Computed values

crystal  symmetry  method  lowest optical phonon at the zone centre (negative if imaginary) [cm⁻¹]
AlCoRuNi  Pmmm  PBEsol  112.7